formula; space group; case; method; remark; result
Mg3ZrTi2N6; C2/m; N vacancy, site 8j at 0.25 0.17 0.27, in the growth that favours it most; r2SCAN with HSE06 band edges; "further charges may be stable; By its imaginary polar vibration the perfect crystal would distort at 0 K, and these numbers are for the undistorted form"; "formation energy E_f of the defect with charge +3 for a Fermi level at the top of the valence band -3.00 eV; formation energy E_f of the defect with charge +2 for a Fermi level at the top of the valence band -2.05 eV; formation energy E_f of the defect with charge +1 for a Fermi level at the top of the valence band -0.60 eV; formation energy E_f of the defect with charge 0 for a Fermi level at the top of the valence band 0.91 eV"
GST-124; R3m; antisite Te on the Ge sublattice (Te_Ge), at the chemical potential limit most favorable to the defect; r2SCAN+rVV10 with HSE06 band edges; further charges may be stable; "formation energy E_f of the defect with charge +2 for a Fermi level at the top of the valence band 0.98 eV; formation energy E_f of the defect with charge +1 for a Fermi level at the top of the valence band 1.19 eV; formation energy E_f of the defect with charge 0 for a Fermi level at the top of the valence band 1.26 eV"
bixbyite diindium trioxide; -; Cd on the In site (Cd_In), Wyckoff 24d, x = 0.28, y = 0, z = 0.25, optimal growth conditions for forming this defect; r2SCAN with HSE06 band edges; -; formation energy E_f of the defect with charge -1 for a Fermi level at the top of the valence band 3.03 eV
TiLa2O5; Pnma; Er on the La site (Er_La), Wyckoff position 4c at (0.1, 0.25, 0.22), growth conditions giving the defect its lowest formation energy; r2SCAN with HSE06 band edges; further charges may be stable; formation energy E_f of the defect with charge 0 for a Fermi level at the top of the valence band 0.40 eV
orthorhombic silicon(IV) selenide; Ibam; Br on the Se site (Br_Se), at the chemical potential limit most favorable to the defect; r2SCAN+rVV10 with HSE06 band edges; -; "formation energy E_f of the defect with charge +1 for a Fermi level at the top of the valence band 0.09 eV; formation energy E_f of the defect with charge 0 for a Fermi level at the top of the valence band 1.57 eV; formation energy E_f of the defect with charge -1 for a Fermi level at the top of the valence band 3.59 eV"
HgCu2GeTe2Se2; C2; vacancy on the Hg sublattice (V_Hg), at the chemical potential limit most favorable to the defect; r2SCAN+rVV10 with HSE06 band edges; -; "formation energy E_f of the defect with charge 0 for a Fermi level at the top of the valence band 1.02 eV; formation energy E_f of the defect with charge -1 for a Fermi level at the top of the valence band 1.08 eV; formation energy E_f of the defect with charge -2 for a Fermi level at the top of the valence band 1.33 eV"
NbGaSr2O6; I4/m; Li on the Sr site (Li_Sr), at the chemical potential limit most favorable to the defect; r2SCAN with HSE06 band edges; further charges may be stable; "formation energy E_f of the defect with charge +1 for a Fermi level at the top of the valence band 2.24 eV; formation energy E_f of the defect with charge 0 for a Fermi level at the top of the valence band 2.66 eV; formation energy E_f of the defect with charge -1 for a Fermi level at the top of the valence band 3.34 eV"
ZrHf3S8; R-3m; vacancy on the Hf sublattice (V_Hf), at the chemical potential limit most favorable to the defect; r2SCAN+rVV10 with HSE06 band edges; -; "formation energy E_f of the defect with charge +2 for a Fermi level at the top of the valence band 2.64 eV; formation energy E_f of the defect with charge +1 for a Fermi level at the top of the valence band 3.42 eV; formation energy E_f of the defect with charge 0 for a Fermi level at the top of the valence band 3.63 eV; formation energy E_f of the defect with charge -1 for a Fermi level at the top of the valence band 4.93 eV; formation energy E_f of the defect with charge -2 for a Fermi level at the top of the valence band 5.70 eV; formation energy E_f of the defect with charge -4 for a Fermi level at the top of the valence band 8.38 eV"
La10Se19; P42/n; Cl on the Se site (Cl_Se), Wyckoff 2a (0.25, 0.25, 0.25), at the chemical potential limit that most favors the defect; r2SCAN+rVV10 with HSE06 band edges; -; "formation energy E_f of the defect with charge +1 for a Fermi level at the top of the valence band -0.25 eV; formation energy E_f of the defect with charge 0 for a Fermi level at the top of the valence band 0.79 eV"
B6As; R-3m; C on As's site, in the growth that favours it most; r2SCAN with HSE06 band edges; -; "formation energy E_f of the defect with charge 0 for a Fermi level at the top of the valence band 2.61 eV; formation energy E_f of the defect with charge -1 for a Fermi level at the top of the valence band 2.75 eV"
double perovskite Ba2ScTaO6; Fm-3m; Ba vacancy, in the growth that favours it most; r2SCAN with HSE06 band edges; further charges may be stable; "formation energy E_f of the defect with charge +2 for a Fermi level at the top of the valence band 3.92 eV; formation energy E_f of the defect with charge 0 for a Fermi level at the top of the valence band 4.46 eV; formation energy E_f of the defect with charge -1 for a Fermi level at the top of the valence band 4.52 eV; formation energy E_f of the defect with charge -2 for a Fermi level at the top of the valence band 5.09 eV"
GaIn2Cu3Se6; C2; Ni on the Cu site (Ni_Cu), Wyckoff position 4c at (0.17, 0.5, 0.33), growth conditions giving the defect its lowest formation energy; r2SCAN with HSE06 band edges; -; "formation energy E_f of the defect with charge +1 for a Fermi level at the top of the valence band -0.20 eV; formation energy E_f of the defect with charge 0 for a Fermi level at the top of the valence band 0.46 eV; formation energy E_f of the defect with charge -1 for a Fermi level at the top of the valence band 1.90 eV"
Cd2GeP4; Pnma; C on the P site (C_P), Wyckoff 8d, x = 0.04, y = 0.52, z = 0.67, optimal growth conditions for forming this defect; r2SCAN with HSE06 band edges; -; "formation energy E_f of the defect with charge 0 for a Fermi level at the top of the valence band 2.67 eV; formation energy E_f of the defect with charge -1 for a Fermi level at the top of the valence band 2.71 eV"
Tm4O7BCl; P21/c; Eu on the Tm site (Eu_Tm), Wyckoff site 4e at 0.32, 0.61, 0.78, growth conditions giving the lowest defect formation energy; r2SCAN with HSE06 band edges; -; "formation energy E_f of the defect with charge +2 for a Fermi level at the top of the valence band 0.35 eV; formation energy E_f of the defect with charge +1 for a Fermi level at the top of the valence band -0.54 eV; formation energy E_f of the defect with charge 0 for a Fermi level at the top of the valence band 0.13 eV; formation energy E_f of the defect with charge -1 for a Fermi level at the top of the valence band 3.74 eV; formation energy E_f of the defect with charge -2 for a Fermi level at the top of the valence band 9.90 eV"
zinc gallium oxide; Imma; Ce on the Zn site (Ce_Zn), at the chemical potential limit most favorable to the defect; r2SCAN with HSE06 band edges; further charges may be stable; formation energy E_f of the defect with charge +2 for a Fermi level at the top of the valence band -2.19 eV
příbramite (copper antimony diselenide); -; antisite Sb on the Se sublattice (Sb_Se), Wyckoff position 4c at (0.12, 0.25, 0.32), growth conditions giving the defect its lowest formation energy; r2SCAN+rVV10 with HSE06 band edges; -; "formation energy E_f of the defect with charge 0 for a Fermi level at the top of the valence band 1.12 eV; formation energy E_f of the defect with charge -1 for a Fermi level at the top of the valence band 1.22 eV"
HgCu2SiSe3S; Cm; F on the Se site (F_Se), Wyckoff 2a (0.64, 0, 0.21), at the chemical potential limit that most favors the defect; r2SCAN with HSE06 band edges; -; "formation energy E_f of the defect with charge +1 for a Fermi level at the top of the valence band 0.47 eV; formation energy E_f of the defect with charge -1 for a Fermi level at the top of the valence band 2.24 eV"
NaCaSiO4H; P21; F on the O site (F_O), Wyckoff 2a (0.18, 0.0, 0.8), at the chemical potential limit that most favors the defect; r2SCAN with HSE06 band edges; -; "formation energy E_f of the defect with charge +1 for a Fermi level at the top of the valence band -1.59 eV; formation energy E_f of the defect with charge -1 for a Fermi level at the top of the valence band 6.80 eV"
Al2Ca4Si2O11; C2; vacancy on the O sublattice (V_O), Wyckoff position 4c at (0.22, 0.23, 0.99), growth conditions giving the defect its lowest formation energy; r2SCAN with HSE06 band edges; further charges may be stable; "formation energy E_f of the defect with charge +2 for a Fermi level at the top of the valence band -5.63 eV; formation energy E_f of the defect with charge +1 for a Fermi level at the top of the valence band -1.97 eV; formation energy E_f of the defect with charge 0 for a Fermi level at the top of the valence band 2.29 eV"
SnTiO4; Cm; O self-interstitial (O_i), at the chemical potential limit most favorable to the defect; r2SCAN with HSE06 band edges; further charges may be stable; "formation energy E_f of the defect with charge 0 for a Fermi level at the top of the valence band 3.34 eV; formation energy E_f of the defect with charge -1 for a Fermi level at the top of the valence band 6.10 eV; formation energy E_f of the defect with charge -2 for a Fermi level at the top of the valence band 8.07 eV"
kyawthuite (bismuth antimonate); -; antisite Sb on the Bi sublattice (Sb_Bi), at the chemical potential limit most favorable to the defect; r2SCAN with HSE06 band edges; -; formation energy E_f of the defect with charge 0 for a Fermi level at the top of the valence band -0.04 eV
Cd2K3SbO6; C2/m; Dy on the Cd site (Dy_Cd), at the chemical potential limit most favorable to the defect; r2SCAN with HSE06 band edges; -; "formation energy E_f of the defect with charge +1 for a Fermi level at the top of the valence band -2.12 eV; formation energy E_f of the defect with charge 0 for a Fermi level at the top of the valence band 1.16 eV"
Al3InAs4; P-43m; vacancy on the Al sublattice (V_Al), at the chemical potential limit most favorable to the defect; r2SCAN with HSE06 band edges; -; "formation energy E_f of the defect with charge +3 for a Fermi level at the top of the valence band 1.73 eV; formation energy E_f of the defect with charge +2 for a Fermi level at the top of the valence band 2.21 eV; formation energy E_f of the defect with charge +1 for a Fermi level at the top of the valence band 2.44 eV; formation energy E_f of the defect with charge 0 for a Fermi level at the top of the valence band 3.32 eV; formation energy E_f of the defect with charge -1 for a Fermi level at the top of the valence band 3.76 eV; formation energy E_f of the defect with charge -2 for a Fermi level at the top of the valence band 4.74 eV"
Sr2Ge3O8; C2/m; Cl on the O site (Cl_O), 4i site at (0.4, 0, 0.53), under the growth conditions most favorable for the defect; r2SCAN with HSE06 band edges; further charges may be stable; "formation energy E_f of the defect with charge +1 for a Fermi level at the top of the valence band -1.45 eV; formation energy E_f of the defect with charge -1 for a Fermi level at the top of the valence band 7.10 eV"